Simulation summary

At the r²SCAN level, ZnB6N6 (space group Cm) shows an energy of formation of -1.18 eV/atom. According to r²SCAN, GaPd6Fe2 (space group Fmmm) has a states at the Fermi level of 0.49 per eV per atom. At the r²SCAN+rVV10 level, cubic BeS(110)/cubic Mg2Sn(110) shows a work of separation of 0.81 J/m², a shortest distance across of 2.52 Å and an interface dipole of 0.07 eV. At the HSE level, magnesium at the indium position (Mg_In) in CuAu-I AlInAs2 shows a transition level above valence band (0/-1) of 0.04 eV and a transition level below conduction band (0/-1) of 1.49 eV. According to r²SCAN+rVV10 and r²SCAN, plumboselite (Pb3O5Se) (remark: signs depend on the cell's orientation) has a piezoelectric strain coefficient (d15) of -23.6 pC/N, a piezoelectric strain coefficient (d24) of -7.3 pC/N, a piezoelectric strain coefficient (d31) of 6.0 pC/N, a piezoelectric strain coefficient (d32) of -3.7 pC/N and a piezoelectric strain coefficient (d33) of 3.1 pC/N. According to r²SCAN+rVV10 with HSE06 band edges, praseodymium at the samarium position (Pr_Sm) in Bi4Au3Sm3 (space group I-43d) (at the allowed chemical potentials that minimize its formation energy) has a formation energy with Fermi level at valence band top (charge 0) of 0.00 eV. At the r²SCAN level, VLaGe3 (space group P63/mmc) shows a Neel temperature of 656 K, a mean field temperature of 1080 K, a magnon bandwidth of 418 meV, a fastest magnon speed of 130 km/s and a slowest magnon speed of 100 km/s. According to r²SCAN, Ti2CrB2 (space group P4/mbm) has a bulk modulus of 209 GPa. At the r²SCAN+rVV10 shifted to the HSE06 gap level, AmNaFr2Cl6 (space group Fm-3m) shows a refractive index at long wavelengths of 1.66, an electronic permittivity of 2.76, a refractive index at 589 nm of 1.68, a Abbe number of 40, an onset of direct absorption at 1 per μm of 3.11 eV and a computed onset above band gap of 0.10 eV. According to r²SCAN+rVV10, C13H13N5O6 (space group P-1) has an electrons per atom (filled shells, N 2p) of 2.9 and a band centre from the valence band top (filled shells, N 2p) of -6.59 eV. According to r²SCAN, MoTiB2 (space group Amm2) has a resistivity at 300 K of a square wire 8 nm wide in r2SCAN, with any correction for spin-orbit coupling of 29.6 μΩ cm, a Drude lifetime of the electrons at 300 K in r2SCAN, with any correction for spin-orbit coupling of 34.5 fs, a phonon-limited resistivity at 77 K by Ziman's formula in r2SCAN, with any correction for spin-orbit coupling of 0.75 μΩ cm, a plasma energy in r2SCAN, with any correction for spin-orbit coupling of 3.25 eV, a rise of the phonon-limited resistivity with temperature at 300 K in r2SCAN, with any correction for spin-orbit coupling of 0.472 % per K and a ratio of the highest to the lowest resistivity by direction in r2SCAN, with any correction for spin-orbit coupling of 1.54. At the r²SCAN level, FeNb4Zr2As2 (space group Amm2) shows a density of states within about 0.2 eV of the Fermi level of 0.442 states/eV per atom. At the PBEsol+SOC level, RuU2C2 (space group I4/mmm) shows a density of states within about 0.2 eV of the Fermi level of 1.915 states/eV per atom, a largest spin moment on one atom of 0.080 μB and a largest orbital moment on one atom, in size of 0.070 μB. At the r²SCAN+rVV10 level, the (112) InPdCoSc surface (space group P4/nmm) shows a work function of 4.18 eV. According to r²SCAN+rVV10, Zn4TeSe3 (space group R3m) has an energy above hull of 23 meV/atom, a cohesive energy of 2.90 eV/atom, a density of 5.46 g/cm³ and a formation energy with spin-orbit coupling of -0.728 eV/atom. At the MACE-MPA-0+D3(BJ) (machine-learned potential) level, Li2TeIBr5 (space group Cm) shows a shear modulus (Hill average) of 9.79 GPa, a Young's modulus (Hill average) of 24.49 GPa, a highest zone-centre vibration of the computed cell of 283.7 cm⁻¹, an energy of mixing from Li2TeI6 and Li2TeBr6 in the P-31m structure of 0.671 meV/atom and a Poisson's ratio (Hill average) of 0.251. At the r²SCAN level, Sn6NiCo (space group C2/m) shows a colour CIELAB (L*) of 83, a colour CIELAB (a*) of 1, a colour CIELAB (b*) of 2 and a colour CIELAB (C*) of 2. At the r²SCAN shifted to the HSE06 gap level, La3LuBeS7 (space group P63) shows a refractive index at 589 nm (across c) of 2.63 and a refractive index at 589 nm (along c) of 2.65. At the r²SCAN+rVV10 with HSE06 band edges level, cubic Au(110) on cubic CdS(110) (remark: this method failed a lab check: a barrier's change between two metals on one substrate) shows an electron barrier of 0.628 eV and a hole barrier of 1.48 eV. As measured, Au on CdS has a Schottky barrier for electrons of 0.78 eV (n-type, vacuum-cleaved surface, photoelectric). According to r²SCAN, Ca2ZrPt3Si4 (space group P-4m2) has a width of hyperbolic range of 0.00 eV and a mean interband ε2 from 800 to 2500 nm of 31. According to EAM (force field), Ta2AlCo5 (space group C222) (+2.4% uniaxial strain along [100], other dimensions held) has a lowest optical phonon at the zone centre (negative if imaginary) of 57.74 cm⁻¹. At the r²SCAN level, NiLa3 (space group Cmcm) shows a magnetisation of 0.006 T and a spin polarisation at Fermi level of -10 %. At the r²SCAN+rVV10 level, NdAgNa2I6 (space group R3) shows an electron density of states mass of 4.4 m_e, an effective density of conduction states at 300 K of 2.3e+20 per cm³, a distance to the next conduction band of 0.16 eV, a hole mass of 1.4 m_e, a hole density of states mass of 3.0 m_e and an effective density of valence states at 300 K of 1.3e+20 per cm³. At the r²SCAN level, In5ScY4 (space group P4/mmm) shows a permittivity at 633 nm (ε1) of -3.3 and a permittivity at 633 nm (ε2) of 25. At the r²SCAN level, HfCoGa2 (space group I4mm) shows a net moment of 0.00 μB/atom. At the r²SCAN+rVV10 level, Rb3SbSe4 (space group I-43m) shows a distance to the next valence band of 0.00 eV. At the HSE level, K vacancy in KBOF2 (space group P21/c) (site 4e at 0.1 0.09 0.43) (remark: further charges may be stable) shows a transition level above valence band (0/-1) of 0.98 eV and a transition level below conduction band (0/-1) of 7.13 eV. At the r²SCAN level, BeLiB14 (space group Imma) shows a mean Bader charge (Li) of 0.91 e, a mean Bader charge (Be) of 1.72 e and a mean Bader charge (B) of -0.19 e. According to HSE, Ti2Si2O7 (space group C2/m) has a computed least direct gap of 3.19 eV. At the HSE06 with spin–orbit coupling level, AlSb (space group P42/mnm) shows a undoped Seebeck coefficient with scattering by density of states (600 K) of -453 μV/K and a undoped Seebeck coefficient with scattering by density of states (900 K) of -334 μV/K. According to r²SCAN+rVV10, Sr6Bi3O2 (space group I4/mmm) has a unscreened plasma energy of free electrons of 1.95 eV, a least unscreened plasma energy over polarisations of 1.19 eV, a lowest plasmon of 1.22 eV, a width of clear window above plasmon of 0.96 eV, a sunlight absorbed by an opaque piece of 74 % and a daylight through a 10 nm film of 77 %. According to r²SCAN+rVV10, Bi2ZrBa (space group R-3m) has a quadrupole coupling size (Zr) of 9.76 MHz, a highest NQR line (Zr) of 2.93 MHz, a field gradient Vzz (Bi) of -6.84 ×10²¹ V/m², a field gradient's asymmetry (Bi) of 0.00, a quadrupole coupling size (Bi) of 69.8 MHz and a highest NQR line (Bi) of 11.6 MHz.